1. Y2Te5O13 in P-1: r²SCAN+rVV10 single-layer electron affinity 2.27 eV, out-of-plane distance between a layer's outermost nuclei 10.78 Å, interlayer d-spacing of the bulk 10.47 Å, closest atomic contact between neighboring layers 2.75 Å
2. FeTa2S6 in Cm: r²SCAN+rVV10 single-layer electron affinity 4.69 eV, out-of-plane distance between a layer's outermost nuclei 3.01 Å, single-layer strain on separation from the parent crystal 0.0 %, interlayer d-spacing of the bulk 6.11 Å, closest atomic contact between neighboring layers 3.56 Å
3. hafnium disulfide in P-3m1: r²SCAN+rVV10 single-layer electron affinity 5.08 eV, out-of-plane distance between a layer's outermost nuclei 2.88 Å, single-layer strain on separation from the parent crystal 0.0 %, interlayer d-spacing of the bulk 5.88 Å, closest atomic contact between neighboring layers 3.66 Å